AuGaSe2 (P-6m2) by PBE+D3(BJ) => unit cell volume (Z = 3) 322.1 Å³
tetragonal HfTaNb₂Ge₂ (I4mm) by DFT-PBEsol => unit cell volume (12 atoms) 207.4 Å³
cubic Pt₇Si (Fm-3m) by DFT-r2SCAN => unit cell volume 480.9 Å³, number of atoms in the cell 32
TmGaO3 (P63cm) by DFT-r2SCAN => unit cell volume 355.2 Å³, number of atoms in the cell 30
cubic CaInCl₆ (Fm-3m) by DFT-r2SCAN => unit cell volume 1137 Å³, number of formula units Z 4
tetragonal SrCu₄Sn₂ (I4/mcm) by HSE12s => unit cell volume 533.8 Å³, number of formula units Z 4
cubic Ru₄Al₃Ge (Im-3m) by vdW-DF3-opt1 => unit cell volume (16 atoms) 212.7 Å³, volume per atom 13.30 Å³
orthorhombic SnGeTi₂O₈ (Pmmm) by AM05 => unit cell volume 129.6 Å³, number of formula units Z 1